Formula; Symmetry; Functional; Remark; Result
α-magnesium antimonide; -; rev-vdW-DF2; -; "cell volume V (Z = 1) 131.2 Å³; volume per atom 26.25 Å³"
divanadium hydride; I4_1/amd; LDA; -; "cell volume V 217.9 Å³; number of formula units Z 8"
MgZnSe2; R-3m; GGA-PBEsol; -; "cell volume V (hexagonal axes) 231.7 Å³; number of formula units Z 3"
InGa2ScN4; P-42m; GFN1-xTB (tight binding); -; "cell volume V 95.38 Å³; number of formula units Z 1; volume per atom 11.92 Å³"
InGa4As5; I-4; PET-OMat-S+D3(BJ) (machine-learned potential); -; cell volume V (20 atoms) 479.7 Å³
Ag16PbMg7O32; I-4; r²SCAN; -; cell volume V (Z = 2) 1299 Å³
Cs2GeS4; C2/m; r2SCAN+rVV10; -; "cell volume V (Z = 4) 888.4 Å³; volume per atom 31.73 Å³"
KTcAgH9; Amm2; r²SCAN; -; cell volume V (Z = 2) 245.3 Å³
YH3O3; P6_3; GGA-PBEsol; -; "cell volume V 116.3 Å³; number of formula units Z 2"
monoclinic aluminum niobate; -; GGA-PBEsol; -; "cell volume V 281.9 Å³; number of atoms in the cell 24; volume per atom 11.75 Å³"
AuCu3Sn4; C2/m; GGA-PBE; -; "cell volume V (Z = 2) 335.0 Å³; volume per atom 20.94 Å³"
MgOsO4; P2/c; r2SCAN+rVV10; -; "cell volume V (12 atoms) 128.7 Å³; volume per atom 10.72 Å³"
MgAgGaSe3; Cm; GGA-PBEsol; -; "cell volume V 299.9 Å³; number of atoms in the cell 12"
dicesium lithium hexacyanochromate(III); Fm-3m; r²SCAN; -; cell volume V (64 atoms) 1248 Å³
germanium telluride; P6_3/mmc; PET-OMat-S (machine-learned potential); -; cell volume V (Z = 2) 135.7 Å³
Ba2RuZnO6; Fm-3m; BEEF-vdW; not the ground state; "cell volume V 548.3 Å³; number of atoms in the cell 40; volume per atom 13.71 Å³"
Rb4Sb2S5; Cm; r2SCAN+rVV10; -; "cell volume V 742.7 Å³; number of formula units Z 2"
Cs2MgI2Cl2; I4/mmm; GGA-PBEsol; -; cell volume V (14 atoms) 501.6 Å³
chalcopyrite silver indium telluride; -; GGA-PBEsol; -; "cell volume V 527.8 Å³; number of atoms in the cell 16; volume per atom 32.99 Å³"
scandium aluminate; R3; rigid-ion Morse (force field); -; "cell volume V (hexagonal axes) 606.2 Å³; number of atoms in the cell 60"
Hf2ZrPd2; P4/mbm; r²SCAN; -; "cell volume V 194.2 Å³; number of formula units Z 2; volume per atom 19.42 Å³"
thiospinel NiRh2S4; -; r²SCAN; -; cell volume V (56 atoms) 907.8 Å³
AgGa4AlSe8; P-42m; HSE06; -; "cell volume V 354.8 Å³; number of formula units Z 1"
chalcopyrite CdGeAs2; I-42d; HSE06+D3; -; "cell volume V (16 atoms) 387.8 Å³; volume per atom 24.24 Å³"